BaAlSiH (space group P3m1) | SCAN | cell volume V (Z = 1): 85.02 Å³ | volume per atom: 21.25 Å³
Ir₂LaBaGe₆ (space group #38) | optPBE-vdW | cell volume V (20 atoms): 425.3 Å³
ordered In₀.₇₅Ga₀.₂₅N (space group #215) | GFN1-xTB (tight binding) | cell volume: 128.5 Å³ | number of atoms in the cell: 8
Ga₃Ce₃Ge₂O₁₀S₃ (space group #190) | PBE+D3 | cell volume: 657.7 Å³ | number of atoms in the cell: 42
AlGa₂N₂Sb (space group #156) | r²SCAN | cell volume (6 atoms): 98.32 Å³ | volume per atom: 16.39 Å³
GaCo₃Sc₂ (space group #166) | r²SCAN | volume of the conventional unit cell (hexagonal axes): 262.3 Å³ | number of atoms in the cell: 18
NiMgO₂ (space group #166) | rigid-ion Morse (force field) | unit cell volume (hexagonal axes): 112.3 Å³ | number of atoms in the cell: 12 | volume per atom: 9.356 Å³
Mo₂VTa (space group #65) | PBEsol | cell volume V: 121.9 Å³ | number of atoms in the cell: 8
Sc2SSe2 (space group Immm) | PBEsol | unit-cell volume: 222.0 Å³ | number of formula units Z: 2 | volume per atom: 22.20 Å³
AlB2-type chromium diboride (space group #191) | PBE | unit cell volume (3 atoms): 23.04 Å³
Ni₄ErY₃Sb₄ (space group #215) | PET-OMat-S (machine-learned potential) | volume of the conventional unit cell: 255.2 Å³ | number of formula units Z: 1 | volume per atom: 21.27 Å³
Ni₄PdCo (space group #12) | PBEsol | unit cell volume (12 atoms): 134.2 Å³
TaSb₃O₇ (space group #1) | r²SCAN+rVV10 | conventional cell volume: 645.0 Å³ | number of formula units Z: 4
KCsSbF₆ (space group #156) | MS-PBEl (remark: doubtful: it relaxed to a cell whose proportions differ from the given one's by over 8%) | conventional cell volume (9 atoms): 193.1 Å³
Si3CGe2 (space group P3m1) | MACE-MPA-0 (machine-learned potential) | unit cell volume (Z = 1): 106.7 Å³
RhRb₂CsO₄ (space group #119) | r²SCAN | unit cell volume (Z = 2): 331.5 Å³
orthorhombic perovskite strontium stannate (space group #62) | r²SCAN | unit cell volume: 265.0 Å³ | number of formula units Z: 4
Al₄CdRu₃ (space group #47) | r²SCAN+SOC | unit cell volume (Z = 1): 113.1 Å³ | volume per atom: 14.13 Å³
GaCoF6 (space group R-3) | PBEsol | unit cell volume (hexagonal axes): 282.4 Å³ | number of atoms in the cell: 24
Mo₃Ta (space group #225) | r²SCAN | unit cell volume (16 atoms): 257.9 Å³
Au (gold) (space group #229) | AM05 | unit cell volume: 34.02 Å³ | number of atoms in the cell: 2 | volume per atom: 17.01 Å³
ordered In₀.₇₅Al₀.₂₅N (space group #160) | r²SCAN | volume of the unit cell (hexagonal axes): 342.5 Å³ | number of atoms in the cell: 24
TiN (titanium nitride) | LDA | cell volume: 72.59 Å³ | number of formula units Z: 4 | volume per atom: 9.074 Å³
LiInI₄ (lithium tetraiodoindate) (space group #14) | r²SCAN+rVV10 | volume of the conventional unit cell (24 atoms): 907.0 Å³ | volume per atom: 37.79 Å³